Q: What does HSE06 give for a Pt interstitial in alpha-PtO2 [P6_3mc]?
A: The (2+/3+) level relative to the valence band maximum is 0.60 eV, the (2+/3+) level's depth below the conduction band minimum is 2.44 eV, the (+/2+) level relative to the valence band maximum is 1.02 eV, the (+/2+) level's depth below the conduction band minimum is 2.03 eV, the (0/+) level relative to the valence band maximum is 1.82 eV and the (0/+) level's depth below the conduction band minimum is 1.22 eV.

Task: estimate the r²SCAN result for Ir-193 Moessbauer spectrometry of La2IrPt3Si4 [P-4m2].
Answer: Ir isomer shift relative to Ir metal -0.21 mm/s

Q: What does r2SCAN+rVV10 give for melt-quenched amorphous In11Se89?
A: The ρ is 4.553 g/cc, the mean coordination number (MCN) is 2.422, the average bond length is 2.489 angstrom and the formation energy per atom (E_form) is -0.070 eV atom⁻¹.

Q: What does r2SCAN+rVV10 give for ZrSe2S [P21/m] (at 600 K)?
A: The median free path ℓ of the phonons that carry heat is 29 nm, the median phonon group velocity (heat-carrying modes) is 2.3 km/s and the median phonon scattering time for heat-carrying modes is 11 ps.